BeCdSnO$_4$ (P$\bar{4}$2$_1$m); DFT (PBEsol); cell volume V 176.0 Å³; number of atoms in the cell 14
CsScW2O8 (P-3m1); r2SCAN+rVV10; cell volume V (12 atoms) 232.7 Å³
Li$_3$CaCuN$_2$ (Imma); DFT (r2SCAN); cell volume V 356.2 Å³; number of atoms in the cell 28
Ge$_2$Si (C2/m); SCAN; cell volume V 261.9 Å³; number of atoms in the cell 12
InScO$_3$ (P6$_3$/mmc); PET-OMat-S (machine-learned potential); cell volume V 132.2 Å³; number of atoms in the cell 10
Ta$_4$O$_7$F$_5$ (C2/m); DFT (r2SCAN); cell volume V (32 atoms) 491.2 Å³
FePt (R$\bar{3}$m); EAM (force field); cell volume V (hexagonal axes, Z = 3) 75.82 Å³
TiRh$_3$Al$_2$ (P4/nmm); DFT (r2SCAN); cell volume V 330.2 Å³; number of formula units Z 4; volume per atom 13.76 Å³
cubic perovskite BaFeO$_3$; DFT (PBEsol); cell volume V 59.22 Å³; number of atoms in the cell 5
Pd$_8$SiTe$_2$ (C2/m); DFT (r2SCAN); cell volume V (Z = 2) 362.8 Å³
PbSiF$_6$ (R$\bar{3}$); DFT (r2SCAN); cell volume V (hexagonal axes, Z = 3) 326.2 Å³
Be$_3$Al$_4$O$_9$ (P$\bar{1}$); DFT (r2SCAN); cell volume V (Z = 2) 261.4 Å³
Sr$_2$AgSn$_3$ (Fmmm); DFT (r2SCAN); cell volume V (Z = 8) 1488 Å³; volume per atom 30.99 Å³
Pb$_3$Hf$_2$TiO$_9$ (P4/mmm); MS2; cell volume V 198.8 Å³; number of atoms in the cell 15
Nb$_2$Mn$_3$Si (P6$_3$/mmc); DFT (PBEsol); cell volume V 155.8 Å³; number of formula units Z 2; volume per atom 12.98 Å³
PbSiGe$_2$ (P$\bar{4}$m2); PET-OMAD-S (machine-learned potential); cell volume V 103.7 Å³; number of atoms in the cell 4; volume per atom 25.93 Å³